DFT results

Crystal & Symmetry & Theory & Result \\
\hline
Ga2 Ge1 Sr8 & C2/m & DFT-r2SCAN & volume of the unit cell (22 atoms) 833.4 Å³ \\
N4 Sc4 Ti1 & I4/m & DFT-r2SCAN & volume of the unit cell 221.4 Å³; number of atoms in the cell 18; volume per atom 12.30 Å³ \\
w-BN & P6$_3$mc & rSCAN & volume of the unit cell (4 atoms) 23.49 Å³ \\
Li1 Mn1 P1 & Imma & DFT-r2SCAN & volume of the unit cell 387.4 Å³; number of atoms in the cell 24 \\
Mo2 O8 Sn1 W1 & Cm & DFT-r2SCAN & volume of the unit cell (24 atoms) 271.4 Å³; volume per atom 11.31 Å³ \\
O2 Pb3 Sr9 & P-3m1 & DFT-r2SCAN & volume of the unit cell 434.4 Å³; number of atoms in the cell 14 \\
Ag & - & PET-OMAD-S (machine-learned potential) & volume of the unit cell (4 atoms) 66.41 Å³ \\
Nb1 S5 Se5 W4 & Cm & rVV10 & volume of the unit cell (Z = 2) 606.1 Å³; volume per atom 20.20 Å³ \\
Nb1 Pt1 S2 Se2 & Imm2 & DFT-PBE & volume of the unit cell 520.4 Å³; number of atoms in the cell 24 \\
Ge3 Lu2 O9 & P2$_1$3 & r²SCANh & volume of the unit cell (56 atoms) 848.4 Å³ \\
H6 Na3 Rh1 & Pnma & DFT-r2SCAN & volume of the unit cell (Z = 4) 458.8 Å³; volume per atom 11.47 Å³ \\
Ag1 As2 Ba2 Cu1 & P-6m2 & DFT-PBEsol & volume of the unit cell 153.3 Å³; number of formula units Z 1 \\
Al1 Be4 Fe1 & F-43m & DFT-r2SCAN & volume of the unit cell (Z = 4) 217.9 Å³ \\
ordered Sn$_{0.25}$Si$_{0.25}$Ge$_{0.5}$ & Cm & PET-OMat-S (machine-learned potential) & volume of the unit cell (24 atoms) 613.0 Å³ \\
Cu2 Mg4 Sr1 & P4$_2$/mnm & DFT-r2SCAN & volume of the unit cell 307.6 Å³; number of formula units Z 2 \\
Al1 Cs1 Ga1 Rb1 S4 & C2 & PET-OMAD-S (machine-learned potential) & volume of the unit cell 464.7 Å³; number of formula units Z 2; volume per atom 29.04 Å³ \\
Cs1 I3 In1 & Pm-3m & r²SCAN+rVV10 & volume of the unit cell 220.2 Å³; number of formula units Z 1; volume per atom 44.05 Å³ \\
AuScO2 & R-3m & DFT-r2SCAN & volume of the unit cell (hexagonal axes, 12 atoms) 165.6 Å³; volume per atom 13.80 Å³ \\
Y3InTe2 & Immm & r²SCAN+rVV10 & volume of the unit cell 351.5 Å³; number of atoms in the cell 12; volume per atom 29.29 Å³ \\
I4 Na1 Sr1 Tl1 & Imma & r²SCAN+rVV10 & volume of the unit cell (28 atoms) 1163 Å³ \\
H1 La1 S1 & P-6m2 & DFT-r2SCAN & volume of the unit cell (Z = 1) 55.02 Å³ \\
Ga1 In1 P2 & P3m1 & DFT (LDA) & volume of the unit cell 89.97 Å³; number of formula units Z 1; volume per atom 22.49 Å³ \\
Cu2 Li1 Nb1 S4 & P3$_1$ & DFT-r2SCAN & volume of the unit cell (Z = 3) 533.0 Å³; volume per atom 22.21 Å³ \\
Al1 B1 N2 & P-4m2 & PET-OMAD-S (machine-learned potential) & volume of the unit cell 64.16 Å³; number of formula units Z 2 \\